| Formula | Space group | Method | Relative volume increase due to zero-point motion [% of volume] | Average atomic volume at 300 K [Å³/atom] | Density ρ at T = 300 K [g cm⁻³] | Static bulk modulus [GPa] | Bulk modulus at 0 K [GPa] | Bulk modulus at 300 K [GPa] |
|---|---|---|---|---|---|---|---|---|
| CuGeAsSe | R3m, no. 160 | r²SCAN | 0.45 | 21.95 | 5.49 | 70 | 69 | 67 |